Simulation summary

compound; space group; method; remark; result
Sn2HfO4; P42/mbc; DFT-r2SCAN; -; "cell volume 482.0 Å³; number of formula units Z 4"
TeSe2O6; P-3; r2SCAN+rVV10; -; cell volume (9 atoms) 136.7 Å³
Li2RhAl; F-43m; PET-MAD-S 1.6 (machine-learned potential); -; cell volume (16 atoms) 211.4 Å³
NaLi2Sb; F-43m; DFT-r2SCAN; -; cell volume (16 atoms) 337.6 Å³
V5Ru6Si; P2/m; DFT-r2SCAN; -; "cell volume 158.6 Å³; number of atoms in the cell 12; volume per atom 13.22 Å³"
In2Ga2Al3As7; R3m; DFT-r2SCAN; -; cell volume (hexagonal axes, Z = 3) 1024 Å³
moganite (SiO2); C2/c; rigid-ion Morse (force field); doubtful; cell volume (36 atoms) 434.7 Å³
YNb2Si2; I4/mmm; DFT-r2SCAN; -; "cell volume (10 atoms) 188.4 Å³; volume per atom 18.84 Å³"
BaSrTi2O6; P4mm; DFT-PBEsol; -; cell volume (10 atoms) 123.0 Å³
HfTi3C3N; R3m; DFT-r2SCAN; -; "cell volume (hexagonal axes) 253.9 Å³; number of formula units Z 3"
GaGeTe; R-3m; vdW-DF-cx; -; "cell volume (hexagonal axes) 496.1 Å³; number of formula units Z 6"
AuPb; P21/m; DFT-PBEsol; -; cell volume (Z = 2) 93.80 Å³